DFT results

orthorhombic Ag5Ba6Ge (Immm) was studied in r²SCAN, where its elastic stiffness C11 equals 43.4 GPa, its elastic stiffness C12 equals 18.1 GPa, its elastic stiffness C13 equals 17.9 GPa, its elastic stiffness C22 equals 43.8 GPa, its elastic stiffness C23 equals 17.0 GPa and its elastic stiffness C33 equals 45.2 GPa.